AgBi3Te5 (space group C2/m), Te vacancy, site 4i at 0.34 0 0.76, in the growth that favours it most by r2SCAN+rVV10 with HSE06 band edges (remark: further charges may be stable) => defect formation energy at mid-gap 1.41 eV
Ag3BiO3 (space group I41), Co on Bi's site, site 8b at 0.1 0.78 0.63, in equilibrium with the phases into which the crystal would decompose by r2SCAN with HSE06 band edges (remark: further charges may be stable) => defect formation energy at mid-gap 1.91 eV
NaErS2 (space group R-3m), S vacancy, in the growth that favours it most by r2SCAN with HSE06 band edges (remark: further charges may be stable) => defect formation energy at mid-gap -0.31 eV
antiperovskite SnSr₃O (space group Pm3̄m, No. 221), Mn_Sr, in the growth that favours it most by r2SCAN+rVV10 with HSE06 band edges => defect formation energy at mid-gap 1.45 eV
HgCuAgSiS₄ (space group I4̄, No. 82), Ag_Hg, in the growth that favours it most by r2SCAN with HSE06 band edges => defect formation energy at mid-gap 0.22 eV
Al₄CdAs₄Se (space group R3m, No. 160), v_As, site 3a at 0 0 0.05, in the growth that favours it most by r2SCAN with HSE06 band edges (remark: further charges may be stable) => defect formation energy at mid-gap 2.74 eV
strontium gallate (SrGa₂O₄) (space group P2₁/c, No. 14), Oᵢ, in the growth that favours it most by r2SCAN with HSE06 band edges => defect formation energy at mid-gap 2.30 eV
ZnBeGe₂As₄ (space group I4̄, No. 82), Al_Ge, site 2b at 0 0 0.5, in the growth that favours it most by r2SCAN with HSE06 band edges => defect formation energy at mid-gap -0.21 eV